We ran PET-MAD, by classical dynamics on Na3YBr6 [P-31c] (element: Na, temperature: 600, vacancies: 2) and found that its log10 of Na's tracer diffusion coefficient (or its upper limit) at 600 K with 2% of its sites empty, in dynamics under a universal potential is -5.59 cm²/s, its log10 of Na's ionic conductivity (or its upper limit) at 600 K with 2% of its sites empty, in dynamics under a universal potential is -0.90 S/cm and its activation energy of Na's diffusion with 2% of its sites empty, in dynamics under a universal potential is 0.36 eV. We ran PET-MAD, by classical dynamics on NaZnGaF6 [Pc] (element: Na, temperature: 600, vacancies: 2) (remark: an upper limit) and found that its log10 of Na's tracer diffusion coefficient (or its upper limit) at 600 K with 2% of its sites empty, in dynamics under a universal potential is -7.43 cm²/s and its log10 of Na's ionic conductivity (or its upper limit) at 600 K with 2% of its sites empty, in dynamics under a universal potential is -3.01 S/cm.